Simulation summary

According to r²SCAN+rVV10, trigonal Hg3SiSe2F6 in P-3m1, No. 164 has a field gradient's asymmetry (Si) of 0.00, a field gradient Vzz (Se) of -7.30 ×10²¹ V/m², a field gradient's asymmetry (Se) of 0.00, a field gradient Vzz (F) of 11.6 ×10²¹ V/m² and a field gradient's asymmetry (F) of 0.20.
At the r²SCAN level, tetragonal Pt4Si in I4/m, No. 87 shows a field gradient's asymmetry (Si) of 0.00.
According to r²SCAN, tetragonal AuNiYSi2 in I-4m2, No. 119 has a field gradient's asymmetry (Si) of 0.01.
At the r²SCAN level, TaPdPtCu in I-4m2 shows a field gradient's asymmetry (Cu) of 0.00, a quadrupole coupling size (Cu) of 3.32 MHz and a highest NQR line (Cu) of 1.66 MHz.
According to r²SCAN, Hf2OsH2 in I4/mmm has a field gradient's asymmetry (Hf) of 0.00, a field gradient Vzz (H) of 0.14 ×10²¹ V/m² and a field gradient's asymmetry (H) of 0.00.
At the r²SCAN level, Hf2CrPt9 in P4/mmm shows a field gradient's asymmetry (Hf) of 0.00, a field gradient Vzz (Cr) of -2.25 ×10²¹ V/m² and a field gradient's asymmetry (Cr) of 0.00.
According to r²SCAN, Ba4AgTa3O12 in Im-3m has a field gradient's asymmetry (Ta) of 0.00, a quadrupole coupling size (Ta) of 6214 MHz and a highest NQR line (Ta) of 1332 MHz.
At the r²SCAN level, trigonal Sn3La9N2 in P-3m1, No. 164 shows a field gradient's asymmetry (N) of 0.00.